DFT results

formula, space group, case, functional, remark, result
UNd2S5, #62, -, DFT (r2SCAN), -, "U-site m_spin magnitude (incl. SOC, excl. 4f moments) 1.77 μ_B; net spin magnetic moment with spin-orbit coupling, excluding 4f moments 1.88 μB per formula unit"
"cubic Al (100) deposited on monoclinic YTaO4 (010), coincidence cell 3", -, -, r2SCAN+rVV10 with HSE06 band edges, this method failed a lab check: a barrier's change between two metals on one substrate, n-type barrier height 0.443 eV; p-type barrier height 5.19 eV
orthorhombic NiSi (001)/orthorhombic Ca3VN3 (100), -, -, r2SCAN+rVV10, this method failed a lab check: work of separation, work of interfacial separation 1.55 J/m2
Ga2PtCa2, #12, -, DFT (r2SCAN), -, elastic stiffness C11 69.1 GPa; elastic stiffness C12 44.9 GPa; elastic stiffness C13 35.2 GPa; elastic stiffness C22 94.8 GPa; elastic stiffness C23 51.9 GPa; elastic stiffness C33 86.5 GPa
ZrCuSiAs-type ZnLaAsO, -, at 300 K, DFT (r2SCAN), -, phonon frequency at 50% of cumulative κ_lat (grain size 100 nm) 76 cm^-1; phonon frequency at 90% of cumulative κ_lat (grain size 100 nm) 344 cm^-1
Ca8As5Se, #82, -, r2SCAN+rVV10, -, Im ε_inter at ħω = 3 eV 11; Im ε_inter at ħω = 5 eV 8.8
PuBa2O6, #12, -, DFT (r2SCAN), -, absolute local spin moment on Pu including SOC 1.12 μ_B; total spin magnetic moment with spin-orbit coupling 1.76 μB per formula unit
SnTiO3, #11, electrons, r2SCAN with spin–orbit coupling, -, thermoelectric power (TEP) at 300 K with doping of 1e+18 per cubic centimetre -692 μV/K; thermoelectric power (TEP) at 300 K with doping of 1e+19 per cubic centimetre -494 μV/K; thermoelectric power (TEP) at 300 K with doping of 1e+20 per cubic centimetre -299 μV/K; thermoelectric power (TEP) at 300 K with doping of 1e+21 per cubic centimetre -124 μV/K
Cu5Pt2Ni, #55, -, DFT (r2SCAN), -, average QTAIM charge of Ni 0.23 e; average QTAIM charge of Pt -0.69 e; average QTAIM charge of Cu 0.23 e
In2ZnSr4, #166, -, DFT (r2SCAN), -, Bader volume averaged over Sr sites 25.1 Å³; Bader volume averaged over Zn sites 36.0 Å³; Bader volume averaged over In sites 62.3 Å³
ZnBeSi2As4(110) surface, #82, "top layer ZnSiAs2, then BeSiAs2, from the bulk band edges", hybrid DFT (HSE06), -, surface electron affinity (EA) 3.70 eV
Cr2Na2As2H, #139, -, DFT (r2SCAN), -, electronic DOS at the Fermi energy 0.11 per eV per atom